formula & space group & system & theory & longitudinal speed of sound in a polycrystal [km/s] & transverse speed of sound in a polycrystal [km/s] & elastic Debye temperature [K] & experiment \\
\hline
AlAs & - & +1.5% biaxial strain in the (110) plane & GGA-PBEsol & 5.716 & 3.293 & 380.8 & unstrained AlAs (F-43m): longitudinal speed of sound = 5.7 km/s (approximate, derived from GaAs/AlAs superlattice line frequencies with elastic model, along growth axis, Raman folded acoustic phonons); unstrained AlAs (sphalerite, F-43m): Debye temperature = 417 K \\
antiperovskite Ca$_{3}$NSb & - & -1.6% uniaxial strain along [001] & GGA-PBEsol & 5.973 & 3.759 & 440.1 & - \\
tetragonal ordered NaBr$_{0.5}$Cl$_{0.5}$ & P4/mmm & - & GGA-PBE & 3.791 & 2.178 & 244.7 & - \\
cubic ordered Ta$_{0.5}$Nb$_{0.5}$W & F$\bar{4}$3m & - & PET-OMAD-S (machine-learned potential) & 4.422 & 2.042 & 269.0 & - \\
SrLa3 & Pm-3m & - & LDA & 2.799 & 1.620 & 163.2 & - \\
cubic MoNiAl$_{2}$ & Fm$\bar{3}$m & - & PET-OMAD-S (machine-learned potential) & 5.901 & 2.754 & 389.5 & - \\
cubic YZnPb & F$\bar{4}$3m & - & PET-OMAD-S (machine-learned potential) & 2.953 & 1.225 & 141.8 & - \\
L12 YPd$_{3}$ & Pm$\bar{3}$m & - & PET-OMat-S (machine-learned potential) & 4.369 & 2.230 & 286.2 & Debye temperature = 312 K (polycrystal, calorimetric, low-temperature specific heat) \\